First-principles data

Formula, Symmetry, Method, Result
LuCrB4, "Pbam, no. 55", DFT (r2SCAN), B–B nearest-neighbor distance 1.72 Å; minimum Cr–B interatomic distance 2.25 Å; minimum Lu–B interatomic distance 2.57 Å
In0.625Al0.375Sb/InSb on InSb(001), -, HSE06 + SOC, conduction band discontinuity ΔEc (positive if higher in InSb) -0.379 eV; valence band discontinuity ΔEv (positive if higher in In0.625Al0.375Sb) -0.073 eV; calculated energy gap of In0.625Al0.375Sb 0.528 eV; calculated energy gap of InSb 0.077 eV